compound	space group	system	functional	Sommerfeld coefficient γ [mJ/(mol K²)]
Sc6RuSe2	P-62m	-	PBEsol+DMFT	17.622
Ta4VW	Pmmm	1/1 superlattice	PBEsol+DMFT	21.102
TiCoNiCu	-	(110) film, around 8 angstroms thick, outermost copper swapped out for aluminum	PBEsol+DMFT	5.696
TiIr2Al	Fm-3m	-	PBEsol+DMFT	13.972
HfTiN2	I41/amd	using the HfZrN2 cell parameters	PBEsol+DMFT	5.240
Cr3GaN	Cmcm	-	PBEsol+DMFT	24.330
NbSiSe	P4/nmm	sheet, 1 layer	PBEsol+DMFT	3.204
YNi2Al2	I4/mmm	-	PBEsol+DMFT	8.835
BaRu2Ge2	Fddd	-1.5% (010) biaxial strain	PBEsol+DMFT	3.910
Nb6ON5	I4/mmm	-	PBEsol+DMFT	19.72
Rh3Pb	Fmmm	-	PBEsol+DMFT	20.320
LaNiSnSi	Cmcm	-	PBEsol+DMFT	4.216